Simulation summary

| Crystal | Symmetry | Theory | Remark | Result |
|---|---|---|---|---|
| CaAuCd2 | Cmcm | DFT (r2SCAN) | - | magnetic moment 0.00 μB per formula unit |
| Mn5Fe4Pd | P4/mmm | DFT (PBEsol) | another spin order may be lower | net magnetic moment 16.78 μB/formula unit |
| Th6Si2P | I4/mcm | DFT (r2SCAN) | - | total spin moment per formula unit 0.00 μB |
| MgS | F-43m | DFT (r2SCAN) | - | magnetic moment 0.00 μB/formula unit |